| crystal | functional | remark | result |
|---|---|---|---|
| amorphous 53.8In2O3·30.8MgO·15.4SnO2 | r2SCAN+rVV10 | a learned potential made the glass; this method failed its lab check; its conductivities tend to be low | vibrational thermal conductivity at 100 K in the Allen–Feldman model 0.413 W/m-K; vibrational thermal conductivity at 150 K in the Allen–Feldman model 0.551 W/m-K; vibrational thermal conductivity at 200 K in the Allen–Feldman model 0.648 W/m-K; vibrational thermal conductivity at 250 K in the Allen–Feldman model 0.715 W/m-K; vibrational thermal conductivity at 400 K in the Allen–Feldman model 0.816 W/m-K; vibrational thermal conductivity at 500 K in the Allen–Feldman model 0.846 W/m-K |
| amorphous 52SnO2·32.4ZnO·11Ga2O3·4.6In2O3 | r2SCAN+rVV10 | a learned potential made the glass; this method failed its lab check; its conductivities tend to be low | vibrational thermal conductivity at 100 K in the Allen–Feldman model 0.443 W/m-K; vibrational thermal conductivity at 150 K in the Allen–Feldman model 0.587 W/m-K; vibrational thermal conductivity at 200 K in the Allen–Feldman model 0.686 W/m-K; vibrational thermal conductivity at 250 K in the Allen–Feldman model 0.754 W/m-K; vibrational thermal conductivity at 400 K in the Allen–Feldman model 0.861 W/m-K; vibrational thermal conductivity at 500 K in the Allen–Feldman model 0.893 W/m-K |
| amorphous 61La2O3·39Y2O3 | r2SCAN+rVV10 | a learned potential made the glass; this method failed its lab check; its conductivities tend to be low | vibrational thermal conductivity at 100 K in the Allen–Feldman model 0.435 W/m-K; vibrational thermal conductivity at 150 K in the Allen–Feldman model 0.569 W/m-K; vibrational thermal conductivity at 200 K in the Allen–Feldman model 0.652 W/m-K; vibrational thermal conductivity at 250 K in the Allen–Feldman model 0.704 W/m-K; vibrational thermal conductivity at 400 K in the Allen–Feldman model 0.777 W/m-K; vibrational thermal conductivity at 500 K in the Allen–Feldman model 0.797 W/m-K |
| amorphous 47.8SiO2·43.5CaO·8.7Al2O3 | r2SCAN+rVV10 | a learned potential made the glass; this method failed its lab check; its conductivities tend to be low | vibrational thermal conductivity at 100 K in the Allen–Feldman model 0.465 W/m-K; vibrational thermal conductivity at 150 K in the Allen–Feldman model 0.626 W/m-K; vibrational thermal conductivity at 200 K in the Allen–Feldman model 0.728 W/m-K; vibrational thermal conductivity at 250 K in the Allen–Feldman model 0.797 W/m-K; vibrational thermal conductivity at 400 K in the Allen–Feldman model 0.911 W/m-K; vibrational thermal conductivity at 500 K in the Allen–Feldman model 0.950 W/m-K |
| amorphous Si93Al7 oxynitride with 61% N | r2SCAN+rVV10 | a learned potential made the glass; this method failed its lab check; its conductivities tend to be low | vibrational thermal conductivity at 100 K in the Allen–Feldman model 0.459 W/m-K; vibrational thermal conductivity at 150 K in the Allen–Feldman model 0.735 W/m-K; vibrational thermal conductivity at 200 K in the Allen–Feldman model 0.948 W/m-K; vibrational thermal conductivity at 250 K in the Allen–Feldman model 1.11 W/m-K; vibrational thermal conductivity at 400 K in the Allen–Feldman model 1.40 W/m-K; vibrational thermal conductivity at 500 K in the Allen–Feldman model 1.50 W/m-K |
| amorphous (In2O3)0.382(Ga2O3)0.244(SnO2)0.374 | r2SCAN+rVV10 | a learned potential made the glass; this method failed its lab check; its conductivities tend to be low | vibrational thermal conductivity at 600 K in the Allen–Feldman model 0.916 W/m-K |
| amorphous Ge19Se72S9 | r2SCAN+rVV10 | a learned potential made the glass; this method failed its lab check; its conductivities tend to be low | vibrational thermal conductivity at 600 K in the Allen–Feldman model 0.136 W/m-K |
| amorphous Si10C85H5 (at.%, density 2.803 g/cm³) | r2SCAN+rVV10 | a learned potential made the glass; this method failed its lab check; its conductivities tend to be low | vibrational thermal conductivity at 100 K in the Allen–Feldman model 0.411 W/m-K; vibrational thermal conductivity at 150 K in the Allen–Feldman model 0.739 W/m-K; vibrational thermal conductivity at 200 K in the Allen–Feldman model 1.05 W/m-K; vibrational thermal conductivity at 250 K in the Allen–Feldman model 1.31 W/m-K; vibrational thermal conductivity at 400 K in the Allen–Feldman model 1.86 W/m-K; vibrational thermal conductivity at 500 K in the Allen–Feldman model 2.06 W/m-K |
| amorphous 42.6Ta2O5·21.3Sc2O3·27.9HfO2·8.2SiO2 | r2SCAN+rVV10 | a learned potential made the glass; this method failed its lab check; its conductivities tend to be low | vibrational thermal conductivity at 100 K in the Allen–Feldman model 0.381 W/m-K; vibrational thermal conductivity at 150 K in the Allen–Feldman model 0.531 W/m-K; vibrational thermal conductivity at 200 K in the Allen–Feldman model 0.643 W/m-K; vibrational thermal conductivity at 250 K in the Allen–Feldman model 0.726 W/m-K; vibrational thermal conductivity at 400 K in the Allen–Feldman model 0.864 W/m-K; vibrational thermal conductivity at 500 K in the Allen–Feldman model 0.909 W/m-K |
| amorphous 57Nb2O5·43La2O3 | r2SCAN+rVV10 | a learned potential made the glass; this method failed its lab check; its conductivities tend to be low | vibrational thermal conductivity at 600 K in the Allen–Feldman model 0.787 W/m-K |
| amorphous Si33.33O66.67 | r2SCAN+rVV10 | a learned potential made the glass; this method failed its lab check; its conductivities tend to be low | vibrational thermal conductivity at 100 K in the Allen–Feldman model 0.495 W/m-K; vibrational thermal conductivity at 150 K in the Allen–Feldman model 0.691 W/m-K; vibrational thermal conductivity at 200 K in the Allen–Feldman model 0.827 W/m-K; vibrational thermal conductivity at 250 K in the Allen–Feldman model 0.925 W/m-K; vibrational thermal conductivity at 400 K in the Allen–Feldman model 1.10 W/m-K; vibrational thermal conductivity at 500 K in the Allen–Feldman model 1.16 W/m-K |
| amorphous Zr90Ta10 oxide | r2SCAN+rVV10 | a learned potential made the glass; this method failed its lab check; its conductivities tend to be low | vibrational thermal conductivity at 600 K in the Allen–Feldman model 1.17 W/m-K |